monoclinic BF₃OSr (space group P2₁/c)
functional: HSE06
theoretical band gap: 8.90 eV

tetragonal Zr-Ti-Ir compound Zr₅Ti₄Ir₄(101) surface (space group I4/m), 11.9 Å thin film
functional: HSE06
theoretical band gap: 0.00 eV

K2AuAsS4 (space group P21/m)
functional: HSE06
theoretical band gap: 1.78 eV

C4H5NO3 (space group P212121), at 4 GPa
functional: GW (G0W0@r2SCAN)
theoretical band gap: 7.01 eV

hexagonal NiPSbZr₂ (space group P6₃/mmc), +2.4% equibiaxial strain in (0001)
functional: r²SCAN
theoretical band gap: 0.00 eV

ScPb2TaO6 (space group Amm2)
functional: RS-DDH
theoretical band gap: 4.14 eV

K4Ge(P2S6)2 (space group C2/c)
functional: HSE06
theoretical band gap: 3.16 eV
expt.: K4Ge(P2S6)2 (monoclinic): band gap = 3.0 eV (single crystal)

KCdB3O6 (space group C2/c)
functional: HSE06
theoretical band gap: 5.57 eV